Computed values

crystal & space group & method & result \\
\hline
NbSiC2 & Pmc21 & PBEsol & volume of the conventional unit cell 92.82 Å³; number of atoms in the cell 8 \\
PtSbTe & Pmn2$_1$ & HSEsol & volume of the conventional unit cell (6 atoms) 144.5 Å³; volume per atom 24.09 Å³ \\
SrPt2Ag3 & P6/mmm & BEEF-vdW & volume of the conventional unit cell (Z = 1) 128.4 Å³ \\
RuTaO$_4$ & Cmmm & PBEsol & volume of the conventional unit cell (12 atoms) 133.1 Å³ \\
ScAlO3 & R32 & SevenNet-l3i5 (machine-learned potential) & volume of the conventional unit cell (hexagonal axes, Z = 6) 310.2 Å³; volume per atom 10.34 Å³ \\
Na$_3$CoO$_4$ & P$\bar{1}$ & r2SCAN & volume of the conventional unit cell 209.9 Å³; number of formula units Z 2 \\
KMnBr$_3$ & Pnma & r2SCAN+U+rVV10 & volume of the conventional unit cell 560.8 Å³; number of atoms in the cell 20; volume per atom 28.04 Å³ \\
trigonal tellurium & - & PBE & volume of the conventional unit cell 104.9 Å³; number of atoms in the cell 3 \\